{"formula": "In3Te2Se", "sg": "I4/mmm", "xc": "r2SCAN+rVV10", "volume of the unit cell (12 atoms) [Å³]": 337.2}
{"formula": "Ir₃Mg₂Nb", "sg": "Cmmm, no. 65", "xc": "r2SCAN", "cell volume V (24 atoms) [Å³]": 366.5}
{"formula": "CdIMgP", "sg": "P3m1, no. 156", "xc": "r2SCAN+D3(BJ)", "unit cell volume (4 atoms) [Å³]": 122.8}
{"formula": "Zr5Te2S2", "sg": "C2/m", "xc": "PET-OMat-S (machine-learned potential)", "unit cell volume [Å³]": 407.1, "number of atoms in the cell": 18}
{"formula": "OZn", "xc": "WC", "unit-cell volume [Å³]": 46.81, "number of formula units Z": 2}
{"formula": "GeO₈Si₂Sn", "sg": "Imm2, no. 44", "xc": "SevenNet-l3i5+D3(BJ) (machine-learned potential)", "unit cell volume [Å³]": 224.7, "number of formula units Z": 2}
{"formula": "Sr2CoReO6", "sg": "I4/m", "xc": "PET-OMat-S (machine-learned potential)", "unit cell volume [Å³]": 253.5, "number of atoms in the cell": 20}
{"formula": "Br₈MgNa₃Rb₃", "sg": "R3̄m, no. 166", "xc": "r2SCAN+rVV10", "volume of the conventional unit cell (hexagonal axes) [Å³]": 1483, "number of formula units Z": 3, "volume per atom [Å³]": 32.95}